When La3BiO7 [Cmcm] is calculated with r²SCAN, the volume of the unit cell is 703.6 Å³, the number of formula units Z is 4 and the volume per atom is 15.99 Å³.

When Mo$_2$TiS$_3$Se$_3$ [R3] is calculated with r2SCAN+rVV10, the volume of the conventional unit cell (hexagonal axes) is 524.2 Å³ and the number of formula units Z is 3.

We ran r²SCAN on Ga$_2$Al$_4$O$_9$ [P-3c1] and found that its cell volume is 266.4 Å³ and its number of formula units Z is 2.

We ran HSE06+D3 on AuAsS [Pca21] and found that its conventional cell volume (12 atoms) is 248.0 Å³ and its volume per atom is 20.67 Å³.